First-principles data

With r2SCAN+rVV10, we obtain for Y3BeGe2 (Pnma) a bulk modulus of 79 GPa.
With DFT (r2SCAN), we obtain for MgCaSi(001) (Pnma) (top layer Ca, then Si, from the bulk band edges) a surface electron affinity of 2.2 eV.
With DFT (r2SCAN), we obtain for FeNi2Pt (P4/mmm) a ρ of 12.49 g/cm^3, a decomposition energy (negative if stable) of -21 meV atom⁻¹, an E_coh per atom of 5.14 eV per atom and a Fermi-level density of states of 0.54 per eV per atom.
With HSE06 + spin-orbit coupling, we obtain for holes in CsNa2Cl3·2H2O (C2/c) an absolute Seebeck coefficient S(T = 600 K) at doping level N = 1e+18 cm⁻³ of 760 uV/K, an absolute Seebeck coefficient S(T = 600 K) at doping level N = 1e+19 cm⁻³ of 561 uV/K, an absolute Seebeck coefficient S(T = 600 K) at doping level N = 1e+20 cm⁻³ of 362 uV/K and an absolute Seebeck coefficient S(T = 600 K) at doping level N = 1e+21 cm⁻³ of 154 uV/K.
Calculations on a neutral S-on-Sn antisite in Sn2Pt2SSe7 (P1) (36-atom cell) with GW (G₀W₀@r2SCAN) yield a calculated largest energy gap near the Fermi level of 1.177 eV and a calculated occupied-unoccupied gap of 1.177 eV.
With DFT (r2SCAN), we obtain for Bi2CdTcO6 (R3) an electron effective mass in the ab plane of 0.88 m_0 and a me* along c of 0.63 m_0.
Calculations on Zr10WSb5 (I422) with DFT (r2SCAN) yield an absorption cross section per unit volume of a small sphere in water from 400 to 700 nm of 15 μm²/μm³ and an absorption cross section per unit volume of a small sphere in water from 700 to 1350 nm of 5.4 μm²/μm³.
With r2SCAN+rVV10, we obtain for ZnIn2Te3S (P1) (at 300 K) a lattice thermal conductivity κL in the a direction of 4.0 W/m·K, a κL along b of 4.3 W/m·K and a phonon thermal conductivity parallel to c of 4.3 W/m·K.